crystal & space group & method & result \\
\hline
C14 Ni$_{3}$Ti$_{2}$Si & - & r²SCAN & site-projected magnetic moment of Ti 0.57 μB; site-projected magnetic moment of Ni 0.07 μB \\
C$_{24}$H$_{32}$N$_{6}$NiO$_{12}$ & P$\bar{1}$, no. 2 & r2SCAN+rVV10 & site-projected magnetic moment of Ni 1.63 μB \\
SnAuZr$_{4}$C$_{2}$ & P$\bar{6}$m2, no. 187 & r²SCAN & site-projected magnetic moment of Au 0.04 μB \\
W$_{2}$CuEuO$_{8}$ & P$\bar{1}$, no. 2 & r2SCAN+U & site-projected magnetic moment of Eu 6.21 μB; site-projected magnetic moment of Cu -0.26 μB \\
PaCe$_{2}$O$_{6}$ & Immm, no. 71 & r²SCAN & site-projected magnetic moment of Ce 0.50 μB \\
Ag3MnO4 & C2/m & r2SCAN+U & site-projected magnetic moment of Mn 2.71 μB \\
La2Ni3RuP4 & P-4m2 & r²SCAN & site-projected magnetic moment of Ru 0.29 μB \\
IrNi$_{2}$ & I4/mmm, no. 139 & r²SCAN & site-projected magnetic moment of Ni 0.87 μB; site-projected magnetic moment of Ir 0.66 μB \\
Fe$_{2}$MgCuBa$_{2}$F$_{14}$ & C2/c, no. 15 & r2SCAN+U & site-projected magnetic moment of Cu -0.76 μB; site-projected magnetic moment of Fe 4.06 μB \\
Ti$_{4}$PuCa$_{3}$O$_{12}$ & Pm, no. 6 & r2SCAN+U & site-projected magnetic moment of Pu 4.41 μB \\
GaTiSc & P4/nmm, no. 129 & r²SCAN & site-projected magnetic moment of Ti 0.70 μB \\
GaPd$_{6}$Fe & P4/mmm, no. 123 & r²SCAN & site-projected magnetic moment of Fe 3.58 μB \\
Li8ScO6 & R-3 & r²SCAN & site-projected magnetic moment of O 0.15 μB \\
FeS$_{2}$O$_{8}$ & C2/m, no. 12 & r2SCAN+U+rVV10 & site-projected magnetic moment of Fe 4.04 μB \\
Fe$_{9}$LaGe$_{4}$ & I4/mcm, no. 140 & r²SCAN & site-projected magnetic moment of La -0.16 μB; site-projected magnetic moment of Ge -0.06 μB \\
AlFe$_{6}$Sc$_{12}$ & Im$\bar{3}$, no. 204 & r²SCAN & site-projected magnetic moment of Sc -0.18 μB; site-projected magnetic moment of Fe 2.10 μB \\
PdMnSr$_{2}$O$_{6}$ & R$\bar{3}$, no. 148 & r2SCAN+U & site-projected magnetic moment of Mn 2.69 μB; site-projected magnetic moment of Pd 0.07 μB \\
NaPdH2F8 & P-1 & r2SCAN+rVV10 & site-projected magnetic moment of Pd 0.36 μB \\
FeTaHf & I4mm, no. 107 & r²SCAN & site-projected magnetic moment of Hf -0.13 μB; site-projected magnetic moment of Ta -0.23 μB; site-projected magnetic moment of Fe 1.57 μB \\
FeMn$_{7}$O$_{10}$Cl$_{3}$ & Fm$\bar{3}$m, no. 225 & r2SCAN+U & site-projected magnetic moment of Fe -4.04 μB; site-projected magnetic moment of Cl 0.09 μB \\